Calculated properties

DFT-r2SCAN run on Au2Ta4N3 (P6_3/mmc) finished: cell volume (18 atoms) = 234.5 Å³, volume per atom = 13.03 Å³
PET-OMat-S (machine-learned potential) run on LaZn2 (P6/mmm) finished: cell volume = 69.52 Å³, number of atoms in the cell = 3
PET-OMAD-S (machine-learned potential) run on In4AlP3As2 (I-4m2) finished: unit cell volume (20 atoms) = 508.3 Å³
MACE-MPA-0 (machine-learned potential) run on rock-salt lithium chloride finished: volume of the conventional unit cell (8 atoms) = 139.3 Å³
HISS+SOC run on IrSnTe (P2_1/c) finished: unit cell volume = 264.4 Å³, number of formula units Z = 4
DFT-HSE06 run on TiPd3Zn2 (P4/mmm) finished: unit-cell volume (6 atoms) = 87.43 Å³, volume per atom = 14.57 Å³
DFT (LDA) run on Li2MgSnSe4 (I-4) finished: volume of the unit cell (Z = 2) = 397.0 Å³, volume per atom = 24.81 Å³
MACE-MPA-0+D3(BJ) (machine-learned potential) run on CaHgPH (R-3m) finished: unit-cell volume (hexagonal axes, 24 atoms) = 439.2 Å³